Simulation summary

Compound; Symmetry; Functional; g(EF) [per eV per atom]
WC-type zirconium monosulfide; #187; r2SCAN meta-GGA; 0.071